DFT results

formula  symmetry  theory  V/N [Å³ per atom]
TaNSe  Pmmn  DFT-r2SCAN  19.4